With r2SCAN meta-GGA, we obtain for Rh2ZnGe (P4/mmm, tetragonal) a unit cell volume (Z = 1) of 54.29 Å³ and a volume per atom of 13.57 Å³.

Calculations on MgNi5As2 (Immm, orthorhombic) with r2SCAN meta-GGA yield a unit cell volume (16 atoms) of 210.6 Å³.

Calculations on CsYLuF7 (Amm2, orthorhombic) with SevenNet-0 (machine-learned potential) yield a unit cell volume (Z = 2) of 354.8 Å³.

With DFT (PBE), we obtain for MgZnO2 (R-3m, rhombohedral) a unit cell volume (hexagonal axes) of 118.6 Å³, a number of formula units Z of 3 and a volume per atom of 9.885 Å³.

With N12, we obtain for Ag5Ni3 (P2/m) a unit cell volume (8 atoms) of 116.2 Å³ and a volume per atom of 14.53 Å³.

With optPBE-vdW, we obtain for BeHg2Te3 (Cmc2_1, orthorhombic) a unit cell volume (Z = 4) of 760.6 Å³.

With DFT (PBE), we obtain for RuRh (R-3m, rhombohedral) a unit cell volume (hexagonal axes, 6 atoms) of 83.53 Å³ and a volume per atom of 13.92 Å³.

Calculations on SrMg2P2 (I4/mmm, tetragonal) with SCAN yield a unit cell volume of 224.7 Å³ and a number of atoms in the cell of 10.

With r2SCAN+U, we obtain for Tl4Ni7(PO4)6 (Cm, monoclinic) a unit cell volume of 1002 Å³ and a number of formula units Z of 2.

With r2SCAN+rVV10, we obtain for Li4TbHo3Te8 (R-3m, rhombohedral) a unit cell volume (hexagonal axes) of 1351 Å³ and a number of atoms in the cell of 48.

Calculations on cubic perovskite SrNbO3 (Pm-3m) with CHGNet 0.3.0 (machine-learned potential) yield a unit cell volume (5 atoms) of 68.29 Å³.

With r2SCAN meta-GGA, we obtain for ordered ZrAsTe0.5S0.5 (Imm2, orthorhombic) a unit cell volume (12 atoms) of 256.0 Å³.

With MS-PBEl, we obtain for MnIr2Ga (Fm-3m, cubic) a unit cell volume (Z = 4) of 218.3 Å³.

Calculations on HfLi2Au2Hg (Cm, monoclinic) with DFT (PBEsol) yield a unit cell volume of 208.0 Å³, a number of formula units Z of 2 and a volume per atom of 17.33 Å³.

Calculations on Na4NiO3 (Cc, monoclinic) with PBE+U yield a unit cell volume (Z = 4) of 477.8 Å³.

Calculations on MgCdZn6O8 (Pm) with SevenNet-0 (machine-learned potential) yield a unit cell volume of 206.6 Å³ and a number of atoms in the cell of 16.

Calculations on GaAlBP3 (Cm, monoclinic) with HSE06 hybrid DFT yield a unit cell volume (Z = 2) of 205.9 Å³.

Calculations on HfFeNiSi2 (I-4m2, tetragonal) with DFT (PBEsol) yield a unit cell volume (Z = 2) of 131.6 Å³.

Calculations on MgHgCd2Te4 (R3m, rhombohedral) with MACE-MPA-0+D3(BJ) (machine-learned potential) yield a unit cell volume (hexagonal axes) of 832.5 Å³ and a number of formula units Z of 3.

With MACE-MPA-0 (machine-learned potential), we obtain for Be3MgO4 (I-42m, tetragonal) a unit cell volume of 131.1 Å³ and a number of formula units Z of 2.

With PET-OMat-S (machine-learned potential), we obtain for Ta2RuNiSi2 (R-3m, rhombohedral) a unit cell volume (hexagonal axes, Z = 3) of 299.7 Å³.

Calculations on Hf6In2N (P-3m1, trigonal) with PET-OMAD-S (machine-learned potential) yield a unit cell volume (Z = 1) of 171.0 Å³ and a volume per atom of 19.00 Å³.

With r2SCAN+rVV10, we obtain for IrSF (P4_1, tetragonal) a unit cell volume of 179.3 Å³, a number of formula units Z of 4 and a volume per atom of 14.94 Å³.

Calculations on YFO (YFeO3) (Pm-3m, cubic) with r2SCAN meta-GGA (remark: doubtful) yield a unit cell volume (Z = 1) of 54.32 Å³.